Computed values

formula; space group; case; method; result
TaNi2Ga/AlGaSb2 (110) metal-semiconductor junction; -; -; r²SCAN; energy per unit interface area 0.73 J m⁻²
Na8Ga2O7; P21/c; N on O's site, site 4e at 0.4 0.7 0.72; HSE; "transition level ε(-/0) measured from the VBM 2.46 eV; transition level ε(-/0) measured down from the CBM 1.52 eV"
Ni3Co4Ru; Pmmm, orthorhombic; -; DFT-LDA; "density of states N(E) averaged over approximately E_F ± 0.2 eV 1.580 states/eV per atom; spin polarisation of the electronic states near the Fermi level -23.55 %; largest local spin magnetic moment μ_spin 1.530 μB"
α-bismuth pyrostannate; Cc, monoclinic; -; r²SCAN; K_0 117 GPa